Calculated properties

K3SbSe4 [R3c] by r2SCAN+rVV10 → hole eff. mass (ab plane) 1.8 mₑ, hole effective mass along [001] 1.4 mₑ
C14H9CuNO5 [P21] by r2SCAN+rVV10 → hole effective mass along the b axis 26 mₑ
Rb2SiO3 [P21/c] by DFT (r2SCAN) → hole effective mass mh* at 4° from the (100) normal 39 mₑ
K2MoS4 [Pnma] by r2SCAN+rVV10 → hole effective mass along the b axis 0.70 mₑ, hole effective mass along [001] 3.0 mₑ, mh* (∥ a) 3.2 mₑ
Ga2SnO4 [Ama2] by DFT (r2SCAN) → hole effective mass along the b axis 1.7 mₑ, hole effective mass along [001] 2.4 mₑ, mh* (∥ a) 32 mₑ
K2NpS4 [I4/mmm] by r2SCAN+rVV10 → hole eff. mass (ab plane) 1.0 mₑ, hole effective mass along [001] 0.84 mₑ
C14H6CuN7 [C2221] by r2SCAN+rVV10 → hole effective mass along [001] 16 mₑ, mh* (∥ a) 33 mₑ
Ba3NI3 [C2/m] by r2SCAN+rVV10 → hole mass 5° off the a-axis 3.5 mₑ, hole effective mass at 5° from the c* axis 4.8 mₑ, hole effective mass along the b axis 38 mₑ